First-principles data

tetragonal PtGaTaO6 (space group P42nm) by DFT-r2SCAN -> Pt c-axis RMS displacement at 298 K 0.044 Å, rms vibrational amplitude of platinum in a direction perpendicular to c at 298 K 0.047 Å, Ga c-axis RMS displacement at 298 K 0.054 Å, rms vibrational amplitude of gallium in a direction perpendicular to c at 298 K 0.066 Å, Ta c-axis RMS displacement at 298 K 0.053 Å, rms vibrational amplitude of tantalum in a direction perpendicular to c at 298 K 0.057 Å
triclinic NaAgZr2F11 (space group P-1) by DFT-r2SCAN -> square root of the a-axis mean-square displacement of Na at 298 K 0.129 Å, √⟨u_b²⟩ of Na at 298 K 0.143 Å, Na c-axis RMS displacement at 298 K 0.180 Å, square root of the a-axis mean-square displacement of Ag at 298 K 0.105 Å, √⟨u_b²⟩ of Ag at 298 K 0.110 Å, Ag c-axis RMS displacement at 298 K 0.097 Å
tetragonal BaNd2PdO5 (space group P4/mbm) by DFT-r2SCAN -> Ba c-axis RMS displacement at 298 K 0.098 Å, rms vibrational amplitude of barium in a direction perpendicular to c at 298 K 0.092 Å, Nd c-axis RMS displacement at 298 K 0.070 Å, rms vibrational amplitude of neodymium in a direction perpendicular to c at 298 K 0.063 Å, Pd c-axis RMS displacement at 298 K 0.053 Å, rms vibrational amplitude of palladium in a direction perpendicular to c at 298 K 0.065 Å
monoclinic RbFeS2 (space group C2/c) by r2SCAN+rVV10 -> square root of the a-axis mean-square displacement of Rb at 298 K 0.149 Å, √⟨u_b²⟩ of Rb at 298 K 0.152 Å, Rb c-axis RMS displacement at 298 K 0.151 Å, square root of the a-axis mean-square displacement of Fe at 298 K 0.118 Å, √⟨u_b²⟩ of Fe at 298 K 0.129 Å, Fe c-axis RMS displacement at 298 K 0.096 Å
orthorhombic BiCuO3 (space group Pnma) by DFT-r2SCAN -> square root of the a-axis mean-square displacement of O at 298 K 0.100 Å, √⟨u_b²⟩ of O at 298 K 0.103 Å, O c-axis RMS displacement at 298 K 0.121 Å
rhombohedral CrVMo2O6 (space group R3) by r2SCAN+U -> Cr c-axis RMS displacement at 298 K 0.058 Å, rms vibrational amplitude of chromium in a direction perpendicular to c at 298 K 0.057 Å, V c-axis RMS displacement at 298 K 0.060 Å, rms vibrational amplitude of vanadium in a direction perpendicular to c at 298 K 0.060 Å, Mo c-axis RMS displacement at 298 K 0.056 Å, rms vibrational amplitude of molybdenum in a direction perpendicular to c at 298 K 0.056 Å
CoPdO2 delafossite by r2SCAN+U -> Co c-axis RMS displacement at 298 K 0.048 Å, rms vibrational amplitude of cobalt in a direction perpendicular to c at 298 K 0.048 Å, Pd c-axis RMS displacement at 298 K 0.050 Å, rms vibrational amplitude of palladium in a direction perpendicular to c at 298 K 0.064 Å, O c-axis RMS displacement at 298 K 0.055 Å, rms vibrational amplitude of oxygen in a direction perpendicular to c at 298 K 0.061 Å
orthorhombic La2YAgS5 (space group Cmc21) by DFT-r2SCAN -> square root of the a-axis mean-square displacement of Ag at 298 K 0.187 Å, √⟨u_b²⟩ of Ag at 298 K 0.248 Å, Ag c-axis RMS displacement at 298 K 0.131 Å, square root of the a-axis mean-square displacement of La at 298 K 0.092 Å, √⟨u_b²⟩ of La at 298 K 0.089 Å, La c-axis RMS displacement at 298 K 0.095 Å
columbite-type MgV2O6 (space group Pbcn) by DFT-r2SCAN -> square root of the a-axis mean-square displacement of Mg at 298 K 0.080 Å, √⟨u_b²⟩ of Mg at 298 K 0.087 Å, Mg c-axis RMS displacement at 298 K 0.074 Å, square root of the a-axis mean-square displacement of V at 298 K 0.065 Å, √⟨u_b²⟩ of V at 298 K 0.064 Å, V c-axis RMS displacement at 298 K 0.063 Å
monoclinic Ag2PbO2 (space group C2/c) by DFT-r2SCAN -> square root of the a-axis mean-square displacement of Ag at 298 K 0.125 Å, √⟨u_b²⟩ of Ag at 298 K 0.151 Å, Ag c-axis RMS displacement at 298 K 0.128 Å, square root of the a-axis mean-square displacement of Pb at 298 K 0.116 Å, √⟨u_b²⟩ of Pb at 298 K 0.116 Å, Pb c-axis RMS displacement at 298 K 0.119 Å
BaNd2MnS5 (space group I4/mcm) by DFT-r2SCAN -> Ba c-axis RMS displacement at 298 K 0.121 Å, rms vibrational amplitude of barium in a direction perpendicular to c at 298 K 0.108 Å, Nd c-axis RMS displacement at 298 K 0.093 Å, rms vibrational amplitude of neodymium in a direction perpendicular to c at 298 K 0.086 Å, Mn c-axis RMS displacement at 298 K 0.079 Å, rms vibrational amplitude of manganese in a direction perpendicular to c at 298 K 0.101 Å
monoclinic MnFe3Te4 (space group Cm) by DFT-r2SCAN -> square root of the a-axis mean-square displacement of Mn at 298 K 0.112 Å, √⟨u_b²⟩ of Mn at 298 K 0.116 Å, Mn c-axis RMS displacement at 298 K 0.115 Å, square root of the a-axis mean-square displacement of Fe at 298 K 0.131 Å, √⟨u_b²⟩ of Fe at 298 K 0.129 Å, Fe c-axis RMS displacement at 298 K 0.126 Å
CaCuGeO4·H2O (space group P21/c) by DFT-r2SCAN -> square root of the a-axis mean-square displacement of H at 298 K 0.139 Å, √⟨u_b²⟩ of H at 298 K 0.147 Å, H c-axis RMS displacement at 298 K 0.154 Å
orthorhombic LaNiB3O7 (space group Cmme) by r2SCAN+U -> square root of the a-axis mean-square displacement of La at 298 K 0.061 Å, √⟨u_b²⟩ of La at 298 K 0.066 Å, La c-axis RMS displacement at 298 K 0.069 Å, square root of the a-axis mean-square displacement of Ni at 298 K 0.066 Å, √⟨u_b²⟩ of Ni at 298 K 0.054 Å, Ni c-axis RMS displacement at 298 K 0.054 Å
Ba2Zn2Ga2Cr7Sn2O22 (space group P-3m1) by r2SCAN+U -> Ba c-axis RMS displacement at 298 K 0.096 Å, rms vibrational amplitude of barium in a direction perpendicular to c at 298 K 0.083 Å, Zn c-axis RMS displacement at 298 K 0.074 Å, rms vibrational amplitude of zinc in a direction perpendicular to c at 298 K 0.068 Å, Ga c-axis RMS displacement at 298 K 0.067 Å, rms vibrational amplitude of gallium in a direction perpendicular to c at 298 K 0.060 Å
SrIn2S4 (space group Cccm) by r2SCAN+rVV10 -> square root of the a-axis mean-square displacement of S at 298 K 0.106 Å, √⟨u_b²⟩ of S at 298 K 0.116 Å, S c-axis RMS displacement at 298 K 0.109 Å
tetragonal BaGa4Sb2O12 (space group I4/m) by DFT-r2SCAN -> O c-axis RMS displacement at 298 K 0.066 Å, rms vibrational amplitude of oxygen in a direction perpendicular to c at 298 K 0.078 Å
orthorhombic BaYFeO4 (space group Pnma) by r2SCAN+U -> square root of the a-axis mean-square displacement of Fe at 298 K 0.062 Å, √⟨u_b²⟩ of Fe at 298 K 0.065 Å, Fe c-axis RMS displacement at 298 K 0.063 Å, square root of the a-axis mean-square displacement of O at 298 K 0.083 Å, √⟨u_b²⟩ of O at 298 K 0.081 Å, O c-axis RMS displacement at 298 K 0.082 Å
orthorhombic CsPbBr3 (space group Pnma) by r2SCAN+rVV10 -> square root of the a-axis mean-square displacement of Cs at 298 K 0.165 Å, √⟨u_b²⟩ of Cs at 298 K 0.163 Å, Cs c-axis RMS displacement at 298 K 0.162 Å, square root of the a-axis mean-square displacement of Pb at 298 K 0.160 Å, √⟨u_b²⟩ of Pb at 298 K 0.133 Å, Pb c-axis RMS displacement at 298 K 0.152 Å
monoclinic Ba2GaSnAs (space group P21/m) by r2SCAN+rVV10 -> square root of the a-axis mean-square displacement of Ba at 298 K 0.136 Å, √⟨u_b²⟩ of Ba at 298 K 0.113 Å, Ba c-axis RMS displacement at 298 K 0.115 Å, square root of the a-axis mean-square displacement of Ga at 298 K 0.117 Å, √⟨u_b²⟩ of Ga at 298 K 0.111 Å, Ga c-axis RMS displacement at 298 K 0.131 Å
triclinic Ho2Cu(SO4)2(TeO3)2 (space group P-1) by DFT-r2SCAN -> square root of the a-axis mean-square displacement of O at 298 K 0.103 Å, √⟨u_b²⟩ of O at 298 K 0.103 Å, O c-axis RMS displacement at 298 K 0.102 Å
triclinic Ag2W2O7 (space group P-1) by DFT-r2SCAN -> square root of the a-axis mean-square displacement of O at 298 K 0.108 Å, √⟨u_b²⟩ of O at 298 K 0.121 Å, O c-axis RMS displacement at 298 K 0.107 Å
tetragonal Sr5Sn3 (space group I4/mcm) by DFT-r2SCAN -> Sr c-axis RMS displacement at 298 K 0.148 Å, rms vibrational amplitude of strontium in a direction perpendicular to c at 298 K 0.122 Å, Sn c-axis RMS displacement at 298 K 0.127 Å, rms vibrational amplitude of tin in a direction perpendicular to c at 298 K 0.107 Å
triclinic Co(VO)2(PO4)2·4H2O (space group P-1) by r2SCAN+U -> square root of the a-axis mean-square displacement of O at 298 K 0.115 Å, √⟨u_b²⟩ of O at 298 K 0.116 Å, O c-axis RMS displacement at 298 K 0.109 Å
chalcopyrite ZnGeSb2 (space group I-42d) by r2SCAN+rVV10 -> Zn c-axis RMS displacement at 298 K 0.120 Å, rms vibrational amplitude of zinc in a direction perpendicular to c at 298 K 0.120 Å, Ge c-axis RMS displacement at 298 K 0.100 Å, rms vibrational amplitude of germanium in a direction perpendicular to c at 298 K 0.105 Å, Sb c-axis RMS displacement at 298 K 0.102 Å, rms vibrational amplitude of antimony in a direction perpendicular to c at 298 K 0.104 Å
orthorhombic SrScO(BO3) (space group Pnma) by DFT-r2SCAN -> square root of the a-axis mean-square displacement of Sr at 298 K 0.073 Å, √⟨u_b²⟩ of Sr at 298 K 0.081 Å, Sr c-axis RMS displacement at 298 K 0.081 Å, square root of the a-axis mean-square displacement of Sc at 298 K 0.069 Å, √⟨u_b²⟩ of Sc at 298 K 0.075 Å, Sc c-axis RMS displacement at 298 K 0.076 Å
selenate jarosite KFe3(SeO4)2(OH)6 by r2SCAN+U -> K c-axis RMS displacement at 298 K 0.103 Å, rms vibrational amplitude of potassium in a direction perpendicular to c at 298 K 0.127 Å, Fe c-axis RMS displacement at 298 K 0.092 Å, rms vibrational amplitude of iron in a direction perpendicular to c at 298 K 0.076 Å, H c-axis RMS displacement at 298 K 0.182 Å, rms vibrational amplitude of hydrogen in a direction perpendicular to c at 298 K 0.142 Å
Ba2CdBr6 (space group P21/c) by r2SCAN+rVV10 -> square root of the a-axis mean-square displacement of Br at 298 K 0.160 Å, √⟨u_b²⟩ of Br at 298 K 0.148 Å, Br c-axis RMS displacement at 298 K 0.144 Å
rhombohedral Cu2Cr3TiS8 (space group R-3m) by DFT-r2SCAN -> Cu c-axis RMS displacement at 298 K 0.090 Å, rms vibrational amplitude of copper in a direction perpendicular to c at 298 K 0.095 Å, Cr c-axis RMS displacement at 298 K 0.081 Å, rms vibrational amplitude of chromium in a direction perpendicular to c at 298 K 0.079 Å, Ti c-axis RMS displacement at 298 K 0.125 Å, rms vibrational amplitude of titanium in a direction perpendicular to c at 298 K 0.098 Å
monoclinic Sr4Cu2O7 (space group P21/c) by DFT-r2SCAN -> square root of the a-axis mean-square displacement of Sr at 298 K 0.070 Å, √⟨u_b²⟩ of Sr at 298 K 0.083 Å, Sr c-axis RMS displacement at 298 K 0.080 Å, square root of the a-axis mean-square displacement of Cu at 298 K 0.062 Å, √⟨u_b²⟩ of Cu at 298 K 0.066 Å, Cu c-axis RMS displacement at 298 K 0.067 Å
monoclinic Gd3SbO3 (space group C2/m) by DFT-r2SCAN -> square root of the a-axis mean-square displacement of O at 298 K 0.089 Å, √⟨u_b²⟩ of O at 298 K 0.079 Å, O c-axis RMS displacement at 298 K 0.098 Å
monoclinic Rb2Si2S5 (space group C2/c) by r2SCAN+rVV10 -> square root of the a-axis mean-square displacement of S at 298 K 0.149 Å, √⟨u_b²⟩ of S at 298 K 0.148 Å, S c-axis RMS displacement at 298 K 0.149 Å